Calculated properties

compound; space group; functional; remark; total magnetic moment per formula unit [μB]
β-manganese pyrovanadate; -; DFT (PBEsol); -; 10.00
IrSmSi₃; I4mm; r2SCAN meta-GGA; 4f moments left out; 0.00
SrAu3In3; Pmmn; r2SCAN meta-GGA; -; 0.00
BiCa₂SrN₃; Cmmm; r2SCAN meta-GGA; -; 0.00